{"formula": "Co2NbSn", "sg": "Fm-3m", "xc": "r2SCAN", "strongest Raman line [cm-1]": 205}